Computed values

* BiSbNb2Cl16 [No. 5]: PBE+D3(BJ) unit cell volume 1141 Å³, number of atoms in the cell 40
* LiNaI2O6 [No. 7]: DFT (PBEsol) unit cell volume 336.5 Å³, number of formula units Z 2
* La2NBr3 [No. 72]: r2SCAN meta-GGA unit cell volume (24 atoms) 665.5 Å³, volume per atom 27.73 Å³
* MgLaSn2 [P4/mmm]: DFT (PBEsol) volume of the conventional unit cell 104.0 Å³, number of atoms in the cell 4
* SnWO5 [Amm2]: PET-OMat-S (machine-learned potential) volume of the unit cell 203.9 Å³, number of formula units Z 2
* Ga3InN4 [No. 25]: PET-OMat-S (machine-learned potential) conventional cell volume 102.0 Å³, number of formula units Z 1, volume per atom 12.75 Å³
* Ba2IrAu [R3m]: r2SCAN meta-GGA cell volume V (hexagonal axes) 465.3 Å³, number of formula units Z 3, volume per atom 38.78 Å³
* CdBaO2 [No. 123]: DFT-LDA unit cell volume 66.99 Å³, number of atoms in the cell 4, volume per atom 16.75 Å³